Simulation summary

DFT-PBE predicts that CaAgSb in Pnma has a theoretical density of 5.89 g cm⁻³, a formation energy ΔE_cp relative to the most competing phases of 8 meV per atom, a cohesion energy of 3.08 eV atom⁻¹ and a DOS at E_F of 0.02 per eV per atom. In experiments on GaSe (phase not stated), the density is 5.03 g/cm³ (298 K). DFT (r2SCAN) predicts that 3R-gallium monoselenide has a theoretical density of 4.80 g cm⁻³, a formation energy ΔE_cp relative to the most competing phases of -95 meV per atom and a cohesion energy of 3.38 eV atom⁻¹. r²SCAN+rVV10 gives KTlBr2 in R-3m a theoretical density of 4.71 g cm⁻³, a formation energy ΔE_cp relative to the most competing phases of 19 meV per atom and a cohesion energy of 3.01 eV atom⁻¹. r²SCAN+rVV10 predicts that K5CuAs2 in P6_3/mmc has a theoretical density of 2.60 g cm⁻³, a formation energy ΔE_cp relative to the most competing phases of -3 meV per atom and a cohesion energy of 2.32 eV atom⁻¹. DFT (r2SCAN) gives Mg2FeRh3S8 in R3m a theoretical density of 4.33 g cm⁻³ and a cohesion energy of 4.28 eV atom⁻¹. DFT (r2SCAN) predicts that MnCoGe2 in P21 has a theoretical density of 8.27 g cm⁻³, a formation energy ΔE_cp relative to the most competing phases of 169 meV per atom, a cohesion energy of 3.94 eV atom⁻¹ and a DOS at E_F of 0.48 per eV per atom. In the lab, CdGa2O4 (Fd-3m) shows a density of 6.62 g/cm³ (spinel, X-ray density). DFT (r2SCAN) predicts that cadmium gallium oxide spinel has a theoretical density of 6.57 g cm⁻³, a formation energy ΔE_cp relative to the most competing phases of -12 meV per atom and a cohesion energy of 4.45 eV atom⁻¹. DFT-PBE gives LiYTe2 in Fm-3m a theoretical density of 5.43 g cm⁻³, a cohesion energy of 3.67 eV atom⁻¹ and a DOS at E_F of 0.22 per eV per atom. r²SCAN+rVV10 gives Ag2MgTe2 in P-3m1 a theoretical density of 6.63 g cm⁻³, a formation energy ΔE_cp relative to the most competing phases of 41 meV per atom and a cohesion energy of 3.05 eV atom⁻¹. DFT (r2SCAN) gives TlLaO2 in R3m a theoretical density of 7.94 g cm⁻³ and a cohesion energy of 5.36 eV atom⁻¹. DFT (r2SCAN) predicts that Hf2Zr3SnSb3 in Cmcm has a theoretical density of 9.35 g cm⁻³, a cohesion energy of 5.18 eV atom⁻¹ and a DOS at E_F of 0.57 per eV per atom. r²SCAN+rVV10 gives PbPtS3 in Pnma a theoretical density of 8.00 g cm⁻³, a formation energy ΔE_cp relative to the most competing phases of 28 meV per atom and a cohesion energy of 4.20 eV atom⁻¹. r²SCAN+rVV10 gives AgZrTe5 in Cmcm a theoretical density of 6.24 g cm⁻³, a formation energy ΔE_cp relative to the most competing phases of 63 meV per atom, a cohesion energy of 3.54 eV atom⁻¹ and a DOS at E_F of 0.26 per eV per atom. DFT (r2SCAN) gives LaY in P4/mmm a theoretical density of 5.35 g cm⁻³, a cohesion energy of 3.98 eV atom⁻¹ and a DOS at E_F of 1.194 per eV per atom. optB86b-vdW predicts that LaRuSi in P4/nmm has a theoretical density of 7.05 g cm⁻³, a formation energy ΔE_cp relative to the most competing phases of -34 meV per atom and a DOS at E_F of 0.75 per eV per atom. DFT-PBE predicts that CsSr4Ge5 in Cmcm has a theoretical density of 4.41 g cm⁻³, a formation energy ΔE_cp relative to the most competing phases of 30 meV per atom, a cohesion energy of 3.10 eV atom⁻¹ and a DOS at E_F of 0.36 per eV per atom. DFT (r2SCAN) predicts that HgB2Te4 in I-4 has a theoretical density of 6.64 g cm⁻³, a formation energy ΔE_cp relative to the most competing phases of 205 meV per atom and a cohesion energy of 2.98 eV atom⁻¹. DFT-PBE predicts that KIrSe2 in P6_3/mmc has a theoretical density of 6.86 g cm⁻³ and a cohesion energy of 3.98 eV atom⁻¹. DFT (r2SCAN) predicts that Pt3CuB in P3m1 has a theoretical density of 16.69 g cm⁻³, a formation energy ΔE_cp relative to the most competing phases of 104 meV per atom, a cohesion energy of 5.55 eV atom⁻¹ and a DOS at E_F of 0.51 per eV per atom. r²SCAN+rVV10 gives PaPS in I4/mmm a theoretical density of 8.48 g cm⁻³, a formation energy ΔE_cp relative to the most competing phases of 6 meV per atom, a cohesion energy of 6.04 eV atom⁻¹ and a DOS at E_F of 0.91 per eV per atom. r²SCAN+rVV10 gives Rb4Na2Zn2O5 in C2/m a theoretical density of 4.10 g cm⁻³, a formation energy ΔE_cp relative to the most competing phases of 14 meV per atom and a cohesion energy of 3.24 eV atom⁻¹. DFT (r2SCAN) gives PdCrS2 in R-3m a theoretical density of 5.28 g cm⁻³, a cohesion energy of 4.02 eV atom⁻¹ and a DOS at E_F of 0.476 per eV per atom. DFT (r2SCAN) predicts that calcium thioaluminate in I-4 has a theoretical density of 2.28 g cm⁻³, a formation energy ΔE_cp relative to the most competing phases of 49 meV per atom and a cohesion energy of 4.60 eV atom⁻¹. DFT-PBEsol gives Ga2AlPN2 in I-4m2 a theoretical density of 4.624 g cm⁻³, a mean nearest-neighbour distance of 2.017 angstrom, an a-axis lattice constant of 3.410 angstrom, a c of 13.92 angstrom and an avg. NN distance at the N site (4 neighbors) of 1.975 angstrom.